Computed values

PBE+U predicts that CrSbO2F2 (space group No. 15) has a unit cell volume (Z = 4) of 328.6 Å³ and a volume per atom of 13.69 Å³.

r²SCAN predicts that Ge8Bi2AsP3 (space group No. 6) has a unit cell volume of 291.6 Å³ and a number of formula units Z of 1.

r²SCAN gives Au2La6S (space group No. 14) a unit cell volume (Z = 2) of 584.5 Å³.

r²SCAN gives Sc7PtCl12 (space group No. 148) a unit cell volume (hexagonal axes) of 1432 Å³ and a number of formula units Z of 3.

r²SCAN predicts that InZnIr2Co2Zr2 (space group No. 115) has a unit cell volume of 126.2 Å³ and a number of formula units Z of 1.

vdW-DF-cx gives Mg2CaSn2S5 (space group I4/mmm) a unit cell volume of 438.7 Å³ and a number of formula units Z of 2.

Stillinger-Weber (force field) predicts that ZnCd3Te2Se2 (space group No. 6) has a unit cell volume of 234.8 Å³ and a number of atoms in the cell of 8.

GGA-PBE gives Sn2Cu3Ag3 (space group No. 25) a unit cell volume (Z = 1) of 137.1 Å³.

GGA-PBEsol gives PbCuRhTi (space group No. 216) a unit cell volume (Z = 4) of 253.1 Å³ and a volume per atom of 15.82 Å³.

r²SCAN gives AuTa (space group No. 59) a unit cell volume of 70.06 Å³, a number of atoms in the cell of 4 and a volume per atom of 17.52 Å³.

SevenNet-0 (machine-learned potential) gives InGaAsSb (space group No. 156) a unit cell volume of 357.7 Å³ and a number of formula units Z of 3.

GGA-PBE predicts that antiperovskite InLa3N (space group No. 221) has a unit cell volume of 135.6 Å³, a number of atoms in the cell of 5 and a volume per atom of 27.12 Å³.